According to r2SCAN, rhombohedral MnTe₆Ti₃ in R3̄, #148 has an electronic density of states at the Fermi level N(EF) of 0.49 per eV per atom. According to r2SCAN, orthorhombic Rh₅Ta₂V in Pbam, #55 has an electronic density of states at the Fermi level N(EF) of 0.47 per eV per atom.